crystal; space group; case; theory; remark; work function [eV]
Ti4CuSi4; C2/m; (010) surface, 5.4 Å film; r²SCAN; -; 4.1
Ti₂PdC(10-11) slab; P6₃/mmc, hexagonal; Pd-terminated, with Ti and C beneath; r²SCAN; -; 4.2
Pu; Fddd; (010) surface, 12.4 Å film; r²SCAN; -; 3.2
Sr4Au2N; I4/mmm; (001) surface, 15.7 Å film; r²SCAN; -; 2.5
Pd₃S(112) slab; Cmcm, orthorhombic; -; GGA-PBEsol; -; 5.2
Mn2Ge; P63/mmc; (10-10) surface, ending in half a plane of MnGe over MnGe and 2 Mn; r²SCAN; -; 4.1
Y5NiAu4; P4/mmm; (101) surface, 3.4 Å film; HSE06; -; 3.5
Tl₅Hg₂Te₅(100) slab; C2/m, monoclinic; -; r2SCAN+rVV10; -; 4.4
La₃Ni₂B₂N₃(112) slab; I4/mmm, tetragonal; without spin polarization; r²SCAN; -; 2.3
ErCoGa₅(100) slab; P4/mmm, tetragonal; terminated by 3 Ga, with ErCoGa₂ beneath; r²SCAN; -; 4.7
SmAgAs₂(112) slab; P4/nmm, tetragonal; As-terminated, with Sm beneath; r²SCAN; -; 4.3
NiMoN₂(10-14) slab; P6₃/mmc, hexagonal; -; r²SCAN; -; 4.8
RuIr4; I4/m; (100) surface, 6.0 Å film; MGGAC; -; 5.0
MgZr₂(10-11) slab; R-3m, rhombohedral; Zr-terminated, with Mg beneath; r²SCAN; -; 3.8
Hf₂ZrV₂Se₁₀; C2/m, monoclinic; freestanding sheet, layer count 2; HSE06+D3(BJ); doubtful: this k-mesh is coarse for a metal; 6.1
Mn₃B₄(100) slab; Immm, orthorhombic; 7.3 Å thick; r²SCAN; doubtful; 4.5